1. AlTlRh2 (P4/mmm, no. 123): DFT-r2SCAN conventional cell volume 61.88 Å³, number of formula units Z 1
2. boron phosphide (R-3m, no. 166): RPBE+D3 conventional cell volume (hexagonal axes) 141.5 Å³, number of formula units Z 6
3. WGeSi (Cmmm, no. 65): SevenNet-l3i5 (machine-learned potential) conventional cell volume (Z = 4) 174.4 Å³
4. RbCu2TaSe4 (Ama2): DFT-r2SCAN conventional cell volume 863.7 Å³, number of formula units Z 4